Within HSE06, orthorhombic RuB2 (+1% biaxial strain in the (100) plane) is found to have a mean density of states in a window of roughly ±0.2 eV centred on EF of 0.119 states/eV per atom, an E_strain of 3.869 meV atom⁻¹ and an average of the two in-plane principal stresses (tension taken as positive) of 6.890 GPa.